Calculated properties

Formula & Space group & Functional & Wavelength of the reflectance dip [nm] & Minimum reflectance of the dip [%] \\
\hline
RhVO4 & Cmmm & r²SCAN & 690 & 36 \\
Pd2InSb & P-6m2 & r²SCAN & 650 & 52 \\